We ran PBE+U on rhombohedral B2 Ca1 Ni2 O7 (space group R-3c) and found that its cell volume V (hexagonal axes) is 1002 Å³ and its number of atoms in the cell is 72.